Simulation summary

Crystal & Symmetry & Theory & Unit cell volume (Z = 2) [Å³] \\
\hline
bismuth tellurochloride & P63mc, #186 & LAK & 213.1 \\